Simulation summary

## cubic Fe2MnSi (Pm-3m)
PET-OMat-S (machine-learned potential) results
remark: not the ground state
volume of the unit cell: 172.7 Å³
number of formula units Z: 4
volume per atom: 10.79 Å³

## monoclinic MgLiCsH4 (P21)
r2SCAN results
volume of the conventional unit cell: 437.6 Å³
number of atoms in the cell: 28